compound  symmetry  method  result
Ba6Zn2GaIn3  Immm  hybrid DFT (HSE06)  volume of the unit cell 892.8 Å³; number of atoms in the cell 24; volume per atom 37.20 Å³
triclinic C₂₆H₂₉NO₆  #1  r2SCAN+rVV10  unit-cell volume (62 atoms) 518.9 Å³; volume per atom 8.370 Å³